Calculated properties

formula, symmetry, theory, result
InAg7, "Pmmm, no. 47", PET-OMAD-S (machine-learned potential), cell volume 137.8 Å³; number of formula units Z 1
Heusler SnNi2Lu, "Fm-3m, no. 225", PBEsol, cell volume 251.4 Å³; number of atoms in the cell 16
Sn6Ru5Mn, "C2/m, no. 12", r2SCAN+rVV10, cell volume (24 atoms) 467.1 Å³; volume per atom 19.46 Å³
antiperovskite SnSr3O, "Pm-3m, no. 221", r2SCAN+rVV10, cell volume (5 atoms) 134.3 Å³
Ag3LiO2, "Pn-3m, no. 224", MS-PBEl, cell volume (Z = 2) 177.7 Å³
GaIn2Sc2N5, "R3m, no. 160", LDA, cell volume (hexagonal axes) 333.6 Å³; number of formula units Z 3
Ag4Cu, "I4/mmm, no. 139", r²SCAN, cell volume 161.3 Å³; number of atoms in the cell 10
InAg2La, "Fm-3m, no. 225", PBEsol, cell volume 359.0 Å³; number of formula units Z 4
Ta2GeB, "P6_3/mmc, no. 194", HSE06, cell volume (8 atoms) 116.9 Å³; volume per atom 14.61 Å³
WSe3 (tungsten triselenide), "P6/mmm, no. 191", PET-OMAD-S (machine-learned potential), cell volume (12 atoms) 377.4 Å³; volume per atom 31.45 Å³
Hg7Se4Te3, "R3m, no. 160", PBEsol, cell volume (hexagonal axes) 1034 Å³; number of atoms in the cell 42
Ga2CuFe, "P4/mmm, no. 123", PBEsol, cell volume (4 atoms) 49.52 Å³